Calculated properties

crystal  space group  case  method  result
tetragonal U4Te3O4  I4/mmm  +3% uniaxial strain parallel to [001]  PBEsol  magnetization M 0.90 Bohr magnetons per atom
hexagonal CoRu7  P-6m2  -  r2SCAN  elastic modulus c11 540 GPa; elastic modulus c12 199 GPa; elastic modulus c13 181 GPa; elastic modulus c33 624 GPa; elastic modulus c44 160 GPa